DFT results

formula & space group & case & functional & remark & result \\
\hline
C$_{10}$H$_{16}$N$_2$O$_3$S$_4$ & C2/c & - & HSE06 hybrid DFT & - & calculated band gap 3.79 eV \\
Zn$_2$CuTlBr$_6$ & C2/c & - & r²SCAN+rVV10 & - & field gradient Vzz (Zn) 3.92 ×10²¹ V/m²; field gradient's asymmetry (Zn) 0.71; quadrupole coupling size (Zn) 11.6 MHz; highest NQR line (Zn) 3.21 MHz \\
Y3MgIr2PtZn2 & Amm2 & - & r2SCAN meta-GGA & - & volume 19.6 Å³ per atom \\
GaGeMoO$_6$ & P4$_2$nm & - & r²SCAN+U & - & distance to the next valence band of its spin 0.32 eV \\
MgN$_3$O$_9$ & Cc & - & r2SCAN meta-GGA & - & magnetisation 0.067 T; spin polarisation at Fermi level -100 % \\
MgCa$_2$Cs$_3$Cl$_9$ & P$\bar{3}$m1 & - & r²SCAN+rVV10 & - & mean phonon frequency (Cs) 52 cm-1; mean phonon frequency (Ca) 202 cm-1; mean phonon frequency (Mg) 236 cm-1; mean phonon frequency (Cl) 140 cm-1 \\
InAlPt & P4/nmm & ε_[100] = +2.25%, uniaxial & SevenNet-0 (machine-learned potential) & - & volume 20.1 Å³ per atom \\
Ga$_4$AuPt$_2$ & C2/m & - & r2SCAN meta-GGA & - & calculated band gap with spin-orbit coupling 0.00 eV \\
BiCaNaO$_3$ & C2/c & - & r²SCAN shifted to the HSE06 gap & - & refractive index at 589 nm (at 29° from a) 2.28; refractive index at 589 nm (along b) 2.45; refractive index at 589 nm (at 50° from c) 2.47 \\
K2PtC2 & P-3m1 & at 600 K & r2SCAN meta-GGA & - & frequency below which heat is carried (50%) 57 cm-1; frequency below which heat is carried (90%) 453 cm-1 \\
Cr$_2$NbTaC$_2$ & P3m1 & - & PET-OMat-S (machine-learned potential) & - & bulk modulus 226 GPa \\
Ba5Sr5In2 & C2/m & - & r2SCAN meta-GGA & - & states at the Fermi level 0.90 per eV per atom \\
Pt$_5$Y$_2$B & Cm & - & r2SCAN meta-GGA & - & states at Fermi level with spin-orbit coupling 0.23 per eV per atom; cohesive energy with spin-orbit coupling 6.00 eV/atom \\
Ag$_3$SrBa$_2$O$_6$ & P4/mmm & - & r2SCAN meta-GGA & metallic, and in good metals electrons carry most of the heat & bulk over shear modulus 2.65; longitudinal sound speed 4.41 km/s; transverse sound speed 2.21 km/s; mean sound speed 2.48 km/s; Debye temperature 285 K; minimum lattice thermal conductivity 0.73 W/(m K) \\
P63/mmc Ru(0001) on Fm-3m Tl2PtCl6(111) & - & - & r²SCAN+rVV10 & this method failed a lab check: work of separation & work of separation 1.17 J/m² \\
In0.4375Al0.5625P/Al0.9375Ga0.0625As on AlAs0.5625P0.4375(110) & - & - & HSE06 with spin–orbit coupling & - & hole barrier from the first layer into the second -0.300 eV; calculated first layer's gap 2.042 eV; calculated second layer's gap 1.790 eV \\